Computed values

monoclinic V$_{5}$O$_{12}$ in No. 14 was studied in r²SCAN+U, where its cell volume V equals 1000 Å³ and its number of formula units Z equals 4.
Within PET-OMat-S (machine-learned potential), orthorhombic AuPd$_{4}$In in No. 65 is found to have a cell volume V (Z = 2) of 198.1 Å³.
Fe3Co3Pd2 in P4mm was studied in GGA-PBEsol, where its cell volume V (8 atoms) equals 95.34 Å³ and its volume per atom equals 11.92 Å³.
trigonal IrNi$_{2}$Si$_{6}$ in No. 164 was studied in rVV10, where its cell volume V (Z = 1) equals 130.5 Å³ and its volume per atom equals 14.50 Å³.